r2SCAN predicts that Rh5IrPt6 (Immm) has a states at Fermi level with spin-orbit coupling of 1.42 per eV per atom and a cohesive energy with spin-orbit coupling of 5.31 eV/atom.
r2SCAN predicts that CrMn6SnN2 (P4/mmm) has a states at Fermi level with spin-orbit coupling of 0.44 per eV per atom.
r2SCAN gives ScCdSn (Cmmm) a states at Fermi level with spin-orbit coupling of 0.43 per eV per atom.
r2SCAN predicts that Ba2Au5Ga4 (Fmmm) has a states at Fermi level with spin-orbit coupling of 0.43 per eV per atom.